crystal, symmetry, theory, remark, result
RhCoGe, Cmcm, r2SCAN meta-GGA, -, cell volume 157.0 Å³; number of formula units Z 4; volume per atom 13.08 Å³
TiPdPr2O7, Imma, DFT (PBEsol), -, unit cell volume (44 atoms) 556.6 Å³
DyFe15O24, R3m, r²SCAN+U, -, "conventional cell volume (hexagonal axes, Z = 3) 1336 Å³"
C6H10INO2, P-1, rVV10, doubtful: the cell isn't fully relaxed, volume of the conventional unit cell 394.5 Å³; number of atoms in the cell 40
NiPdSi2, P4mm, RPBE, -, cell volume 53.79 Å³; number of formula units Z 1
ZnAgSc4, P4/mmm, r²SCAN+rVV10, -, unit cell volume (6 atoms) 126.9 Å³
PtRu7, P-6m2, r2SCAN meta-GGA, -, unit cell volume 109.8 Å³; number of formula units Z 1
GaIn3O6, R3, DFT (PBEsol), -, volume of the conventional unit cell (hexagonal axes) 358.3 Å³; number of formula units Z 3; volume per atom 11.94 Å³